Computed values

Formula	Functional	Result
trigonal MgCl2(0001) grown on tetragonal HgCdTe2(100) [zincblende (110)]	r2SCAN+rVV10 with HSE06 band edges	valence band lineup (MgCl2 measured from HgCdTe2) -3.76 eV; conduction band lineup (MgCl2 measured from HgCdTe2) 2.81 eV
orthorhombic SnWO4(010) grown on anosovite-type Ta3N5(001), lattice match 2	r2SCAN+rVV10 with HSE06 band edges	valence band lineup (SnWO4 measured from Ta3N5) -0.0797 eV; conduction band lineup (SnWO4 measured from Ta3N5) -0.537 eV
Pmc21 InGaN2(100) [wurtzite (11-20)] on I-42d CdGeAs2(100)	r2SCAN+rVV10 with HSE06 band edges	valence band lineup (InGaN2 measured from CdGeAs2) -0.81 eV; conduction band lineup (InGaN2 measured from CdGeAs2) 0.33 eV
zircon-type HfSiO4(110) grown on hexagonal BaAgSb(10-10)	r2SCAN+rVV10 with HSE06 band edges	valence band lineup (HfSiO4 measured from BaAgSb) -5.56 eV; conduction band lineup (HfSiO4 measured from BaAgSb) 1.38 eV